First-principles data

In11S16 (P-4m2) by r2SCAN => In 5s PDOS at E_F (states/eV/In atom) 0.14, In 5p PDOS at E_F (states/eV/In atom) 0.058, S 3p PDOS at E_F (states/eV/S atom) 0.067
MnCoAs2 (P-3m1) by r2SCAN => absorptive part of the interband relative permittivity at 0.5 eV 33, absorptive part of the interband relative permittivity at 0.75 eV 32, absorptive part of the interband relative permittivity at 1 eV 28, absorptive part of the interband relative permittivity at 1.25 eV 25, absorptive part of the interband relative permittivity at 1.5 eV 20, absorptive part of the interband relative permittivity at 2 eV 20